{"compound": "θ-Al2Cu", "space_group": "I4/mcm", "method": "HSE06", "cell volume V [Å³]": 177.0, "number of formula units Z": 4}
{"compound": "RbNaHI", "space_group": "P4mm", "method": "PET-OMat-S+D3(BJ) (machine-learned potential)", "cell volume V [Å³]": 131.7, "number of atoms in the cell": 4}
{"compound": "RbAg2TaSe4", "space_group": "Ama2", "method": "r2SCAN+rVV10", "cell volume V (32 atoms) [Å³]": 949.1}
{"compound": "LiAuTe2", "space_group": "P3m1", "method": "PBEsol", "cell volume V [Å³]": 109.7, "number of atoms in the cell": 4}
{"compound": "ordered Cd0.75Zn0.25O", "space_group": "P-43m", "method": "WC", "cell volume V (8 atoms) [Å³]": 120.5, "volume per atom [Å³]": 15.06}
{"compound": "Zn2SSe", "space_group": "R3m", "method": "LDA", "cell volume V (hexagonal axes) [Å³]": 241.8, "number of formula units Z": 3}
{"compound": "B2 nickel monoaluminide", "space_group": "Pm-3m", "method": "LDA", "cell volume V [Å³]": 22.79, "number of formula units Z": 1}
{"compound": "Y3CuAg2", "space_group": "P4/mmm", "method": "PBEsol", "cell volume V [Å³]": 132.1, "number of atoms in the cell": 6}
{"compound": "Sc3Au2Al4", "space_group": "C2/m", "method": "PBEsol+D3(BJ)-ATM", "cell volume V (18 atoms) [Å³]": 311.2}
{"compound": "K2Cu2TiS4", "space_group": "P42/mcm", "method": "PBE", "cell volume V [Å³]": 405.2, "number of atoms in the cell": 18, "volume per atom [Å³]": 22.51}
{"compound": "Mn2CrCo6Ge3", "space_group": "C2/m", "method": "PBEsol", "cell volume V [Å³]": 275.3, "number of formula units Z": 2}
{"compound": "Te (tellurium)", "space_group": "C2", "method": "LDA", "cell volume V [Å³]": 192.7, "number of atoms in the cell": 6}
{"compound": "AgCu3", "space_group": "Cmmm", "method": "PBEsol", "cell volume V (8 atoms) [Å³]": 102.2}
{"compound": "BaRhSnGe2", "space_group": "I4mm", "method": "AM05", "cell volume V (10 atoms) [Å³]": 223.9}
{"compound": "Cs2NbBr4I2", "space_group": "I4/mmm", "method": "PBEsol", "cell volume V (18 atoms) [Å³]": 649.8}
{"compound": "B3 magnesium selenide", "method": "LDA", "cell volume V [Å³]": 202.6, "number of formula units Z": 4}
{"compound": "BeNi7C32O32", "space_group": "R3", "method": "r2SCAN+rVV10", "cell volume V (hexagonal axes, 216 atoms) [Å³]": 3411}
{"compound": "MgSnO2", "space_group": "P4mm", "method": "rev-vdW-DF2", "cell volume V (4 atoms) [Å³]": 71.83}
{"compound": "Pr4Ni25", "space_group": "P6/mmm", "method": "r2SCAN", "cell volume V [Å³]": 407.7, "number of formula units Z": 1}
{"compound": "Ir4Au5", "space_group": "I4/mmm", "method": "PET-OMat-S (machine-learned potential)", "cell volume V (Z = 2) [Å³]": 298.9}
{"compound": "SnSi2O6", "space_group": "C222", "method": "MACE-MPA-0 (machine-learned potential)", "cell volume V (18 atoms) [Å³]": 296.8}
{"compound": "K2SnH6", "space_group": "P-3m1", "method": "r2SCAN", "cell volume V [Å³]": 128.9, "number of formula units Z": 1}
{"compound": "In3GaSb2As2", "space_group": "P3m1", "method": "r2SCAN", "cell volume V (8 atoms) [Å³]": 243.1}
{"compound": "BaNi3As2", "space_group": "C2/m", "method": "r2SCAN", "cell volume V [Å³]": 431.3, "number of atoms in the cell": 24, "volume per atom [Å³]": 17.97}